Q: What does r²SCAN give for Sn2Ca5 [Ibam]?
A: The volume is 32.1 Å³/atom.

Task: estimate the r2SCAN with spin–orbit coupling result for conduction electrons in MoW3Se8 [P-6m2] (remark: The undoped crystal's own electrons and holes change the coefficient by 10 μV/K or more up to 10¹⁸ per cm³ at 900 K, and the second set's often at heavier doping and lower temperature too. Those values hang on the gap, and on giving electrons and holes the same relaxation time. r2SCAN usually makes a gap too narrow. HSE06 gives these bands a gap of 1.31 eV).
Answer: Seebeck coefficient at 300 K (doping 1e+18 per cm³) -583 μV/K, Seebeck coefficient at 300 K (doping 1e+19 per cm³) -386 μV/K, Seebeck coefficient at 300 K (doping 1e+20 per cm³) -200 μV/K and Seebeck coefficient at 300 K (doping 1e+21 per cm³) -54 μV/K

Task: estimate the mBEEF result for InNi2PdSb [P3m1] (at 10 GPa).
Answer: volume 15.1 Å³/atom

Q: What does r²SCAN give for Ni2Sr3Ge3 [Cmcm]?
A: The plasma frequency is 3.18 eV, the rms Fermi velocity is 3.54 ×10⁵ m/s, the resistivity times mean free path is 19.4 ×10⁻¹⁶ Ω m², the lowest plasma frequency is 1.75 eV, the highest plasma frequency is 4.27 eV and the resistivity times mean free path along best axis is 10.9 ×10⁻¹⁶ Ω m².

Task: estimate the r²SCAN result for dizirconium silicide (Zr2Si) [I4/mcm] (at 600 K) (remark: metallic, and in good metals electrons carry most of the heat; by r2SCAN, their part is 36 W/(m K) at 300 K; the lattice part leaves out scattering by electrons, so may be too high).
Answer: lattice thermal conductivity 16 W/(m K), isotopically pure lattice thermal conductivity 17 W/(m K), lattice thermal conductivity in 100 nm grains 8.9 W/(m K), lattice thermal diffusivity 7.8 mm²/s, isochoric heat capacity 2.08 MJ/(m³ K) and heat capacity weighted anharmonic linewidth percent of frequency 1.1

Q: What does r²SCAN give for Fe3Mn3Si2P [P-62m]?
A: The formation energy is -0.43 eV/atom.

Task: estimate the r2SCAN+rVV10 with HSE06 band edges result for cubic TiCoSb (110) on cubic GeTe (110), fit 4.
Answer: valence offset (film less substrate) -0.918 eV and conduction offset (film less substrate) 0.201 eV

Q: What does r²SCAN give for Ag3YS3 [R-3]?
A: The rms displacement along one axis at 0 K (Ag) is 0.059 Å, the rms displacement along one axis at 0 K (Y) is 0.043 Å and the rms displacement along one axis at 0 K (S) is 0.056 Å.

Q: What does r2SCAN+U give for SnCrBiO6 [P42nm] (at 600 K)?
A: The lattice thermal conductivity within one 100 nm grain (a) is 6.0 W/(m K), the lattice thermal conductivity within one 100 nm grain (b) is 6.0 W/(m K) and the lattice thermal conductivity within one 100 nm grain (c) is 5.3 W/(m K).

Q: What does r2SCAN with HSE06 band edges give for the point defect Ca_Ba in barytocalcite barium calcium carbonate?
A: The zero phonon line (hole capture at charge -2) is 5.40 eV, the relaxation energy (hole capture at charge -2) is 3.09 eV, the mean phonon energy (hole capture at charge -2) is 56 meV, the lower bound on the Huang Rhys factor (hole capture at charge -2) is 55.6, the classical barrier to nonradiative capture (hole capture at charge -2) is 0.43 eV and the emission peak if radiative (hole capture at charge -2) is 2.31 eV.

Q: What does r²SCAN give for MnAlSi [Pnma]?
A: The electronic permittivity is 19.3, the ionic permittivity is 25.0, the refractive index is 4.39, the birefringence is 0.202, the reflectance below the gap is 0.396 and the electronic polarisability is 7.29 Å³ per formula unit.

Task: estimate the r²SCAN result for GaCo2Ca [R-3m].
Answer: field gradient Vzz (Ca) -4.98 ×10²¹ V/m², field gradient's asymmetry (Ca) 0.00, quadrupole coupling size (Ca) 4.91 MHz, highest NQR line (Ca) 1.05 MHz, field gradient Vzz (Co) 2.13 ×10²¹ V/m² and field gradient's asymmetry (Co) 0.00

Task: estimate the r²SCAN result for AlPtSm [Pnma].
Answer: states at the Fermi level 0.56 per eV per atom

Q: What does r2SCAN+D3(BJ)-ATM give for Zn7S6Te [Imm2]?
A: The hole mass (harmonic mean over directions) is 0.400 m_e.

Task: estimate the r²SCAN result for InAg3Sr [Cm].
Answer: mean Bader basin volume (Sr) 20.6 Å³, mean Bader basin volume (Ag) 24.8 Å³ and mean Bader basin volume (In) 26.9 Å³

Q: What does r²SCAN give for a (110)-oriented Zn9B2N8 surface [P213]?
A: The surface ionization energy is 4.26 eV.